When SrMgPd4Sb2 (R-3m) is calculated with r2SCAN, the ρλ along the worst axis is 63.3 ×10⁻¹⁶ Ω m².
When Hf₄Mn₃Co (P2/m) is calculated with r2SCAN, the unscreened plasma frequency is 2.29 eV, the √⟨v_F²⟩ is 2.14 ×10⁵ m/s, the ρ_0 × λ is 22.3 ×10⁻¹⁶ Ω m², the plasma frequency along the direction where it is lowest is 1.87 eV, the maximum plasma frequency is 2.77 eV and the ρλ along the most favorable axis is 16.4 ×10⁻¹⁶ Ω m².